Simulation summary

tetragonal NaMgAs [P4/nmm] | DFT (r2SCAN) | unit cell volume (6 atoms): 137.3 Å³ | volume per atom: 22.88 Å³
ZrNbCoSi2 [I-4m2] | SevenNet-l3i5 (machine-learned potential) | volume of the conventional unit cell (10 atoms): 158.6 Å³